{"formula": "TlHgMg₂Li₄", "sg": "P-4m2", "xc": "r2SCAN meta-GGA", "Hg-5d N(EF) per eV per Hg atom": 0.007, "Tl-6s N(EF) per eV per Tl atom": 0.040, "Tl-6p N(EF) per eV per Tl atom": 0.84}